Be<sub>2</sub>SeTe (P-4m2)
functional: SevenNet-l3i5 (machine-learned potential)
volume: 20.2 Å³/atom

titanium nitride (001) bonded to Ga-ended 211 MAX-structured Ti<sub>2</sub>GaC (0001)
functional: r²SCAN+rVV10
work of separation: 1.52 J/m²
work of adhesion (at most twice the metal's surface energy): 1.52 J/m²
contact angle: 99 degrees
spacing: 2.39 Å

MnScZrS<sub>4</sub> (Imma)
functional: r²SCAN
volume: 21.2 Å³/atom

HgSn3SbAs (P21/m)
functional: r²SCAN+rVV10
field gradient Vzz (Sb): 6.39 ×10²¹ V/m²
field gradient's asymmetry (Sb): 0.97
quadrupole coupling size (Sb): 83.9 MHz
highest NQR line (Sb): 22.3 MHz
field gradient Vzz (As): 1.75 ×10²¹ V/m²
field gradient's asymmetry (As): 0.67

Fm-3m Au(111) on F-43m BeS(100), fit 2
functional: r²SCAN+rVV10
shortest distance across: 2.38 Å
interface dipole: 0.120 eV

crystalline HfAlC2 on amorphous HfO2 with 4.5 O/nm² between them
functional: r²SCAN with HSE06 band edges
remark: a learned potential made the glass; doubtful
hole barrier: 4.257 eV

LiAlGeSe<sub>4</sub> (I-4)
functional: DD-RSH-CAM with spin-orbit coupling
theoretical band gap: 3.14 eV

CuBe2GaTe4 (I-42m)
functional: r²SCAN+rVV10 and r²SCAN
strongest infrared line: 415 cm-1
strongest infrared line's intensity: 1174 km/mol
total infrared intensity: 2006 km/mol
highest polar longitudinal frequency: 482 cm-1

BaN (C2/m)
functional: r²SCAN+rVV10
hole mass (along b): 2.7 m_e
hole mass (along a): 3.0 m_e
hole mass (along c): 7.4 m_e

GeSe (R-3m), sheet, 1-layer
functional: TPSS
hole mass (harmonic mean over directions): 1.779 m_e

NaGaTe2(301) slab (I4/mcm)
functional: r²SCAN+rVV10
surface energy: 0.37 J/m2

a-Si-N-O (40 at.% N and 20 at.% O, balance Si), substitutional rhenium impurity at the silicon site (ReSi)
functional: HSE06
remark: this method failed its lab check in oxides; a learned potential made the glass
standard deviation over sites of the transition level above valence band (+2/+1): 0.32 eV
standard deviation over sites of the transition level above valence band (+1/0): 0.57 eV
standard deviation over sites of the transition level above valence band (0/-1): 0.57 eV

Heusler Fe<sub>2</sub>VAl, temperature: 300
functional: GGA-PBEsol
share of the heat-carrying phonons' scattering that is by four-phonon collisions at 300 K by the Boltzmann equation in PBEsol: 6.2 %
free path beyond which half of the heat is carried at 300 K by the Boltzmann equation in PBEsol: 56.9 nm

Ti<sub>3</sub>Ru<sub>4</sub>Al (R-3m)
functional: r²SCAN
colour CIELAB (L*): 81
colour CIELAB (a*): 0.00
colour CIELAB (b*): -1
colour CIELAB (C*): 1

La<sub>3</sub>Ga<sub>2</sub>Al<sub>9</sub> (Immm)
functional: r²SCAN
colour CIELAB (L*): 84
colour CIELAB (a*): 1
colour CIELAB (b*): 0.00
colour CIELAB (C*): 1

hexagonal niobium nitride (10-11) grown on orthorhombic Sr<sub>2</sub>Sn (001)
functional: r²SCAN+rVV10
shortest distance across: 2.74 Å
interface dipole: 1.08 eV